Task: estimate the r2SCAN+rVV10 result for C3HAg2N3O3 (C2/c).
Answer: elastic constant (C11) 142 GPa, elastic constant (C12) 60.5 GPa, elastic constant (C13) 59.8 GPa, elastic constant (C22) 158 GPa, elastic constant (C23) 29.3 GPa and elastic constant (C33) 49.8 GPa